First-principles data

compound  symmetry  case  method  remark  result
(0 1 0)-oriented Li₃SbS₄ surface  Pmn2₁  -  HSE06, as a correction to r2SCAN+rVV10  -  surface ionisation energy by HSE06 6.91 eV; surface electron affinity by HSE06 at the most stable face 3.57 eV
(0 0 1)-oriented BiSr₄O₇ surface  P2₁  -  HSE06, as a correction to r2SCAN+rVV10  about 0.9 eV more on a face of like energy  surface ionisation energy by HSE06 4.85 eV; surface electron affinity by HSE06 2.44 eV
Be2PoTe  I-42d  (110) surface  HSE06, as a correction to r2SCAN+rVV10  -  surface ionisation energy by HSE06 5.22 eV; surface electron affinity by HSE06 at the most stable face 3.01 eV
(01-12)-oriented ilmenite-type TiZnO₃ surface  R-3  -  HSE06, as a correction to r2SCAN+rVV10  -  surface ionisation energy by HSE06 7.65 eV; surface electron affinity by HSE06 2.90 eV
ZrSi2O6  C2/c  (100) surface, against: InP  HSE06, as a correction to r2SCAN  -  surface ionisation energy by HSE06 9.64 eV; surface electron affinity by HSE06 2.85 eV
(1 1 4)-oriented Al₃AgAs₂Se₂ surface  P-4m2  -  HSE06, as a correction to r2SCAN+rVV10  -  surface ionisation energy by HSE06 5.76 eV; surface electron affinity by HSE06 3.59 eV